Computed values

Calculations on Al1 Cu2 La1 S4 (I222, orthorhombic) with r²SCAN yield a mean electronic permittivity of 7.90.